At the r2SCAN+rVV10 level, monoclinic C$_{10}$H$_{10}$Cl$_{2}$Cr$_{2}$N$_{2}$O$_{6}$ in P2$_{1}$/c shows an energy above hull (E$_{hull}$) of 341 meV atom⁻¹, an atomisation energy per atom of 4.84 eV per atom and a volumetric mass density of 1.99 g/cm³.
According to r²SCAN, rhombohedral Sr$_{4}$Ti$_{3}$Nb$_{2}$O$_{15}$ in R-3m has an energy above hull (E$_{hull}$) of 31 meV atom⁻¹, an atomisation energy per atom of 6.50 eV per atom and a volumetric mass density of 5.04 g/cm³.